## Tl2CdNiF6 [Fm-3m, no. 225]
r2SCAN+U shifted to the HSE06 gap results
threshold energy for direct absorption of 10 per micrometer: 5.21 eV
589 nm absorption coefficient due to k-conserving transitions: 0.00 per μm
photovoltaic efficiency limit of a 0.5 μm film from direct optical transitions: 0.0 %

## ordered K0.5Na1.5AuAs [Pm, no. 6]
r2SCAN shifted to the HSE06 gap results
threshold energy for direct absorption of 10 per micrometer: 1.47 eV
photovoltaic efficiency limit of a 0.5 μm film from direct optical transitions: 22.1 %

## Rb2CuCo3F12 [P-1, no. 2]
r2SCAN+U shifted to the HSE06 gap results
threshold energy for direct absorption of 10 per micrometer: 1.81 eV
photovoltaic efficiency limit of a 0.5 μm film from direct optical transitions: 27.8 %

## Cd4Al6O12S [I-43m]
r2SCAN shifted to the HSE06 gap results
threshold energy for direct absorption of 10 per micrometer: 4.93 eV
589 nm absorption coefficient due to k-conserving transitions: 0.00 per μm
photovoltaic efficiency limit of a 0.5 μm film from direct optical transitions: 0.0 %

## Na4HF3 [Pm-3m, no. 221]
r2SCAN shifted to the HSE06 gap results
threshold energy for direct absorption of 10 per micrometer: 7.04 eV
589 nm absorption coefficient due to k-conserving transitions: 0.00 per μm
photovoltaic efficiency limit of a 0.5 μm film from direct optical transitions: 0.0 %

## Rb2Mn2(SO4)3 [P2_13, no. 198]
r2SCAN+U shifted to the HSE06 gap results
threshold energy for direct absorption of 10 per micrometer: 7.60 eV
589 nm absorption coefficient due to k-conserving transitions: 0.00 per μm
photovoltaic efficiency limit of a 0.5 μm film from direct optical transitions: 0.0 %

## Ba2LaSbO6 [Fm-3m, no. 225]
r2SCAN shifted to the HSE06 gap results
threshold energy for direct absorption of 10 per micrometer: 6.68 eV
589 nm absorption coefficient due to k-conserving transitions: 0.00 per μm
photovoltaic efficiency limit of a 0.5 μm film from direct optical transitions: 0.0 %

## Co2SiO4 [Fd-3m]
r2SCAN+U shifted to the HSE06 gap results
threshold energy for direct absorption of 10 per micrometer: 5.43 eV
589 nm absorption coefficient due to k-conserving transitions: 0.00 per μm
photovoltaic efficiency limit of a 0.5 μm film from direct optical transitions: 0.1 %

## Tl6MnCl8 [Fm-3m, no. 225]
r2SCAN+U+rVV10 shifted to the HSE06 gap results
threshold energy for direct absorption of 10 per micrometer: 4.15 eV
589 nm absorption coefficient due to k-conserving transitions: 0.00 per μm
photovoltaic efficiency limit of a 0.5 μm film from direct optical transitions: 1.7 %

## Mn3Fe2Ge3O12 [Ia-3d]
r2SCAN+U shifted to the HSE06 gap results
threshold energy for direct absorption of 10 per micrometer: 3.53 eV
589 nm absorption coefficient due to k-conserving transitions: 0.00 per μm
photovoltaic efficiency limit of a 0.5 μm film from direct optical transitions: 1.8 %